DFT results

r²SCAN predicts that tetragonal Pd7Zn (I4/mmm) has an E above hull of 6 meV per atom, an atomisation energy per atom of 3.95 eV per atom, an electronic density of states at the Fermi level N(E_F) of 1.25 per eV per atom, a γ_band of 23.52 mJ/(mol K²) and a ρ_calc of 11.44 g/cc.
a learned potential, harmonic, on a structure that the potential relaxed and DFT didn't predicts that cubic Sr4Ga10Sn13 (I-43m) (element: Sr) has a MLIP ratio of the top to the bottom of the first phonon gap (1 if gapless) of 1.05, an E_ZP (ML potential) of 21.5 meV per atom, a MLIP vibrational entropy S_vib at 298 K of 1223 J/(mol K), a strontium phonon band centre from a machine-learned interatomic potential of 45 cm^-1 and a MLIP-predicted per-axis RMS thermal displacement of Sr atoms at 298 K of 0.259 Å.